Computed values

Crystal  Space group  Case  Functional  Remark  Result
BiSbTe3  R3m, no. 160  substitutional tin on the bismuth site, in the growth that favours it most  r2SCAN+rVV10 with HSE06 band edges  -  defect formation enthalpy with the Fermi energy at midgap -0.07 eV
Sr3Se2S  P-3m1, no. 164  holes  HSE06+SOC  -  largest ratio of power factor to scattering time at 300 K 5.7 ×10¹⁰ W/(m K² s); largest ratio of power factor to scattering time at 600 K 14 ×10¹⁰ W/(m K² s); largest ratio of power factor to scattering time at 900 K 23 ×10¹⁰ W/(m K² s)
trifluorophosphine sulfide (PSF3)  Pmn21, no. 31  at 4 GPa  r2SCAN+D3(BJ)  -  cell volume per atom 15 Å3/atom
AlCoV2  I4/mmm, no. 139  -  DFT-r2SCAN  -  d_NN(Co–Al) 2.43 Å; d_NN(V–Co) 2.52 Å; nearest-neighbour V–V distance 2.57 Å
Pd5Ni5Ta2  Pmmm, no. 47  -  MS2  -  theoretical bandgap energy 0.0 eV
AsTeSe4  C2/m, no. 12  -  optB86b-vdW  -  exfoliation energy per unit area 26.7 meV Å⁻²
monoclinic strontium metaniobate (001)  -  2 O termination above Sr, from the bulk band edges  DFT-HSE06  -  surface EA 3.1 eV
Ti4AlSi2N8  P63mc, no. 186  -  DFT-r2SCAN  -  hyperbolic bandwidth 0.55 eV; C*_ab 26; L* 38; a* (redness/greenness) 21; CIE 1976 colour parameter b* -17; smallest principal value of ħω_p 0.04 eV
AlVHf2  P4/mmm, no. 123  -  DFT-r2SCAN  -  abs(m_spin) on V (SOC) 1.81 μB; total spin magnetic moment with spin-orbit coupling 1.84 μB per formula unit
spinel cobalt manganite  -  at 300 K  r2SCAN+U  -  cutoff frequency for 50% of the phonon heat transport in 100 nm grains 100 cm^-1; cutoff frequency for 90% of the phonon heat transport in 100 nm grains 315 cm^-1
Hg2Mg3Se5  R3m, no. 160  -  DFT-r2SCAN  -  average electron effective mass 0.10 m_0
Nd2O2Te  I4/mmm  at 600 K  DFT-r2SCAN  -  median mean free path of heat-carrying phonons 5.4 nm; median group velocity v_g of the heat carriers 2.3 km/s; τ_median of heat-conducting phonons 3.0 ps
NiKCs2F6 (110)  Fm-3m, no. 225  6.3 Å film  DFT-r2SCAN  -  maximum local spin moment 0.876 μB
Zn2Cd3S3Se2  R3m  -  DFT-PBEsol  -  elastic stiffness constant C13 42.97 GPa; elastic stiffness constant C33 113.7 GPa; elastic stiffness constant C44 16.66 GPa; isotropic Poisson ratio (VRH) 0.351; polycrystalline P-wave velocity 4.154 km/s; polycrystalline transverse sound velocity 1.989 km/s
AlBiSrS4  P21/m, no. 11  -  r2SCAN+rVV10  -  conduction-band effective mass along b 0.46 m_0; electron effective mass at 7° from the normal to the ab plane 0.95 m_0; electron effective mass m_e* at 7° from a 2.6 m_0
PdY2N2  I4/mmm, no. 139  -  DFT-r2SCAN  -  position of the reflectivity dip 420 nm; R_min at the reflectivity dip 21 %
ZnAg4Mg5  P4/mmm, no. 123  -  DFT-r2SCAN  -  unscreened free-carrier plasma energy ħω_p 7.55 eV; minimum unscreened plasma energy over polarizations 7.04 eV; energy of the lowest plasmon mode 8.75 eV; plasmonic quality factor −ε_1/ε_2 at 633 nm 1.4; solar energy absorption of an opaque layer 18 %; visible light transmission (VLT) through a 10 nm film 21 %
TiLu2O5 (001)  Pnma, no. 62  LuO termination above O  DFT-r2SCAN  -  surface energy 1.4 J/m^2
Al5Bi3O12  Ia-3d, no. 230  at 300 K  DFT-r2SCAN  -  frequency at 50% cumulative lattice thermal conductivity 45 cm^-1; frequency at 90% cumulative lattice thermal conductivity 342 cm^-1
Cs6K4Pd3Pt2C10  P1  -  DFT-r2SCAN  -  shear modulus of elasticity 13 GPa; modulus of elasticity 35 GPa
C8H14Cl4CuN4S2  P-1  -  r2SCAN+rVV10  -  average Bader volume of Cu 12.9 Å3; average Bader volume of C 9.5 Å3; average Bader volume of N 15.0 Å3; average Bader volume of H 4.9 Å3; average Bader volume of S 25.2 Å3; average Bader volume of Cl 31.8 Å3
MoAlSc2O6  R3, no. 146  -  r2SCAN+U  -  elastic constant C15 -21.8 GPa
FeB-type hafnium monosilicide  Pnma, no. 62  -  DFT-r2SCAN  -  plasma frequency 2.9 eV; root-mean-square Fermi velocity 0.56 ×10⁶ m/s; N(E_F) for both spins 0.18 per eV per atom; electron-phonon coupling strength 0.14; transport electron-phonon coupling constant 0.14; λ_tr-weighted median phonon energy 17 meV
InSiO3  P-31m, no. 162  substitutional sulfur on the oxygen site  r2SCAN with HSE06 band edges  further charges may be stable  charge-state transition level (0/+1) referenced to the VBM 1.66 eV; charge-state transition level (0/+1) under the CBM 2.70 eV; charge-state transition level (-2/0) referenced to the VBM 4.33 eV; charge-state transition level (-2/0) under the CBM 0.02 eV
TiGeO4  Cmmm, no. 65  substitutional antimony on the germanium site  DD-RSH-CAM  further charges may be stable  charge-state transition level (0/+1) referenced to the VBM 3.59 eV
SnBeAg2Se4  I-42m, no. 121  missing beryllium atom, in the growth that favours it most  r2SCAN+rVV10 with HSE06 band edges  -  formation energy in the 0 charge state with the Fermi level at the valence band maximum 1.01 eV; formation energy in the -1 charge state with the Fermi level at the valence band maximum 1.14 eV; formation energy in the -2 charge state with the Fermi level at the valence band maximum 1.61 eV
GaAgCuBO4  I-4, no. 82  -  DFT-HSE06  -  cell volume per atom 10 Å3/atom
Sn2CuCo2Hf2Li  R3m, no. 160  temperature: 300, bands: hse06, carriers: holes, doping: 19  phonons at Γ and the response to a field (r2SCAN)  -  DC dielectric constant specified in the AMSET settings 42.8; ħω_po 26 meV
GaIn3O6  Cmc21, no. 36  -  DFT-r2SCAN  -  average electron effective mass 0.20 m_0
C18H38N4O7  C2, no. 5  -  r2SCAN+rVV10  -  elastic constant C46 -3.1 GPa
C5H11CoNO7S  P21  -  r2SCAN+rVV10  -  elastic constant C44 19.5 GPa; elastic constant C55 5.5 GPa; elastic constant C66 11.6 GPa; elastic constant C15 -3.6 GPa; elastic constant C25 -0.8 GPa; elastic constant C35 -1.9 GPa
ZnSc2Sb4  P-4m2, no. 115  -  DFT-HSE06  doubtful: it includes the strain energy of another functional's geometry  ΔE_f -0.6 eV atom⁻¹